First-principles data

Compound & Symmetry & Theory & Remark & Result \\
\hline
Ni7B & P63/mmc & r2SCAN & - & crystal density 8.77 g/cm³; formation energy with respect to competing phases 129 meV/atom; cohesive energy of the solid 4.84 eV atom⁻¹; total DOS at the Fermi energy 0.95 per eV per atom \\
Ti$_6$AuIn & Pm$\bar{3}$, cubic & PBEsol & - & crystal density 7.48 g/cm³; formation energy with respect to competing phases 0 meV/atom; total DOS at the Fermi energy 1.07 per eV per atom \\
Ti$_{10}$TaNbSb$_4$ & I$\bar{4}$2m, tetragonal & r2SCAN & - & crystal density 7.242 g/cm³; mean nearest-neighbor separation 2.672 Å; lattice parameter a 7.373 Å; c 10.46 Å; Ta–neighbour distance averaged over the 14 closest atoms 3.024 Å; Nb–neighbour distance averaged over the 14 closest atoms 3.025 Å \\
amorphous Ge40Se39S21 & - & r2SCAN+rVV10 & a learned potential made the glass & volumetric mass density 4.07 g/cm³ \\
NaCaMnO$_4$ & Cmcm, orthorhombic & r2SCAN+U & - & crystal density 3.18 g/cm³; formation energy with respect to competing phases 36 meV/atom \\
La$_{12}$Ru$_3$In$_2$ & I4/mmm, tetragonal & r2SCAN & - & crystal density 6.77 g/cm³ \\
Bi$_2$CoMnO$_6$ & C2/c, monoclinic & r2SCAN+U & - & crystal density 8.74 g/cm³; formation energy with respect to competing phases 22 meV/atom \\
Ba$_2$Ag & R$\bar{3}$m, rhombohedral & r2SCAN+rVV10 & - & crystal density 4.27 g/cm³; formation energy with respect to competing phases 72 meV/atom; cohesive energy of the solid 2.62 eV atom⁻¹; total DOS at the Fermi energy 1.00 per eV per atom \\
CdB$_4$N$_4$ & P$\bar{6}$m2, hexagonal & r2SCAN & - & crystal density 3.35 g/cm³; formation energy with respect to competing phases 33 meV/atom; cohesive energy of the solid 6.19 eV atom⁻¹; total DOS at the Fermi energy 0.04 per eV per atom \\
amorphous B$_{22}$Co$_{78}$ alloy & - & r2SCAN & a learned potential made the glass & mass per unit volume 8.320 g/cm³; mean coordination number (MCN) 12.2; avg. bond length 2.394 Å; formation energy per atom 0.0293 eV atom⁻¹ \\
HfZn$_2$ & P6/mmm, hexagonal & r2SCAN & - & crystal density 10.38 g/cm³; cohesive energy of the solid 3.38 eV atom⁻¹; total DOS at the Fermi energy 0.554 per eV per atom \\
Sc4Ti3O12 & P-1 & r2SCAN & - & crystal density 4.20 g/cm³; cohesive energy of the solid 6.99 eV atom⁻¹ \\
TaNiBe & P4/nmm & r2SCAN & - & crystal density 11.23 g/cm³; formation energy with respect to competing phases 180 meV/atom; cohesive energy of the solid 5.66 eV atom⁻¹; total DOS at the Fermi energy 0.78 per eV per atom \\
a-Hf$_{0.54}$Sr$_{0.46}$O$_{1.54}$ & - & r2SCAN+rVV10 & a learned potential made the glass & volumetric mass density 6.86 g/cm³ \\
a-In$_{0.55}$Ga$_{0.37}$W$_{0.08}$O$_{1.62}$ & - & r2SCAN+rVV10 & a learned potential made the glass & mass per unit volume 6.459 g/cm³; Young's modulus 109.826 GPa; average cation coordination 5.279; avg. bond length 2.052 Å; formation energy per atom -1.918 eV atom⁻¹ \\
a-Ta$_{0.67}$Ge$_{0.24}$Ba$_{0.09}$O$_{2.245}$ & - & r2SCAN+rVV10 & a learned potential made the glass & volumetric mass density 6.71 g/cm³ \\